## BaMgPH (P3m1)
mBEEF results
conventional cell volume (Z = 1): 86.45 Å³
volume per atom: 21.61 Å³

## Cu₂HfBr₆ (R3̄)
GGA-PBEsol results
volume of the conventional unit cell (hexagonal axes, 27 atoms): 710.4 Å³
volume per atom: 26.31 Å³

## K₂BiNbO₆ (Pmc2₁)
r²SCAN results
conventional cell volume: 274.4 Å³
number of atoms in the cell: 20
volume per atom: 13.72 Å³

## CaCdO2 (R-3m)
r2SCAN+rVV10 results
cell volume V (hexagonal axes): 158.2 Å³
number of atoms in the cell: 12
volume per atom: 13.18 Å³

## W₃Mo₃Co₇ (R3m)
LDA results
cell volume V (hexagonal axes, 39 atoms): 469.3 Å³

## TbYO2(O2) (Cm)
r²SCAN results
unit cell volume (12 atoms): 155.0 Å³

## LaAlPbGe (P3m1)
HSE results
unit cell volume (8 atoms): 213.1 Å³
volume per atom: 26.64 Å³

## Ag8Cd4Sn3ReSe12S4 (Cm)
r2SCAN+rVV10 results
cell volume V (Z = 2): 1677 Å³
volume per atom: 26.20 Å³

## MgSn₃Te₄ (P4/mmm)
r2SCAN+rVV10 results
volume of the unit cell (8 atoms): 244.2 Å³

## Bi2VSbO8 (I-4)
AM05+U results
volume of the unit cell (Z = 2): 316.6 Å³

## PtPdSi₂ (Pmn2₁)
GGA-PBEsol results
volume of the conventional unit cell (Z = 2): 117.7 Å³

## Zn2SiO4 (I-42d)
rigid-ion Morse (force field) results
unit-cell volume: 317.2 Å³
number of atoms in the cell: 28

## FeAu (Pm3̄m)
r²SCAN results
remark: not the ground state
cell volume: 30.64 Å³
number of formula units Z: 1

## Zn3TeS2 (I212121)
LDA results
unit-cell volume (24 atoms): 464.8 Å³

## cuprite Cu₂O
GGA-PBEsol results
volume of the unit cell (Z = 2): 75.29 Å³

## ordered PtSn₀.₇₅Si₀.₂₅S (P1)
GGA-PBEsol results
unit cell volume: 219.8 Å³
number of atoms in the cell: 12

## GaAl₄P₂As₃ (Imm2)
GGA-PBEsol results
unit cell volume: 436.9 Å³
number of formula units Z: 2

## Na₄CuFe₃O₈ (R3̄m)
r2SCAN+U results
unit cell volume (hexagonal axes): 503.0 Å³
number of formula units Z: 3

## ordered HfPdSi₀.₅Ge₁.₅ (Amm2)
PET-OMat-S (machine-learned potential) results
unit cell volume: 279.8 Å³
number of atoms in the cell: 16

## NbRuRhAl (P4mm)
r²SCAN results
volume of the unit cell (Z = 1): 58.16 Å³

## InGa₆P₄Sb₃ (Cm)
r²SCAN results
unit-cell volume: 681.7 Å³
number of atoms in the cell: 28

## GdMgPd (P6̄2m)
r²SCAN results
volume of the conventional unit cell: 198.2 Å³
number of atoms in the cell: 9

## Mn2CoGe (F-43m)
HSE results
remark: doubtful: the run may have ended in a false, metastable or unconverged electronic or spin state
unit cell volume (Z = 4): 214.9 Å³
volume per atom: 13.43 Å³

## SrNiHf2N4 (Cmcm)
r²SCAN results
unit cell volume: 406.7 Å³
number of atoms in the cell: 32
volume per atom: 12.71 Å³

## Ti₂CdN (P6₃/mmc)
r²SCAN results
volume of the conventional unit cell (Z = 2): 114.1 Å³
volume per atom: 14.26 Å³

## Sc₂AlN₃ (I4/mmm)
LDA results
conventional cell volume (Z = 2): 121.1 Å³

## AgCrSe2 (R3m)
r2SCAN+rVV10 results
cell volume (hexagonal axes, Z = 3): 250.0 Å³

## NbMoAl₁₀ (R3̄)
PET-OMAD-S (machine-learned potential) results
unit-cell volume (hexagonal axes, 36 atoms): 559.1 Å³
volume per atom: 15.53 Å³

## RbBa₆SrBi₃Te₃ (R3)
r2SCAN+rVV10 results
cell volume (hexagonal axes): 1733 Å³
number of atoms in the cell: 42

## CaNiAu₅As₃ (Pca2₁)
r²SCAN results
volume of the conventional unit cell (40 atoms): 758.4 Å³

## InZrTaN₄ (Imma)
r²SCAN results
unit cell volume (Z = 4): 369.9 Å³
volume per atom: 13.21 Å³

## Cu (Fm-3m)
SCAN results
unit cell volume (4 atoms): 45.07 Å³